First-principles data

Formula  Symmetry  System  Method  Remark  Maximum change in position of a host atom [Å]
Sr₃IrO₆  P2₁/c  point defect v_O (q = 0) (site 1 of 3), 40-atom cell  r2SCAN  not the ground state  0.921
VZn₃Ga₃  R3̄m  neutral native vanadium interstitial, 28-atom cell  r2SCAN  -  0.045